With r²SCAN, we obtain for monoclinic Pd8BiP2 [#12] a Bi-site Vzz of 25.9 ×10²¹ V/m², an EFG asymmetry parameter η at the Bi site of 0.26, a Bi quadrupolar coupling constant CQ (absolute value) of 265 MHz, a maximum bismuth nuclear quadrupole resonance (NQR) frequency of 43.9 MHz, a P-site Vzz of -1.69 ×10²¹ V/m² and an EFG asymmetry parameter η at the P site of 0.17.
Calculations on orthorhombic Y3GeSe2 [#71] with r²SCAN yield a Drude plasma energy ħΩ_p of 3.98 eV, a Fermi velocity vF (rms) of 7.41 ×10⁵ m/s, a figure of merit ρ0λ of 23.4 ×10⁻¹⁶ Ω m², an ωp,min of 3.67 eV, a ħω_p (max) of 4.29 eV and a resistivity–mean free path product along the best axis of 21.0 ×10⁻¹⁶ Ω m².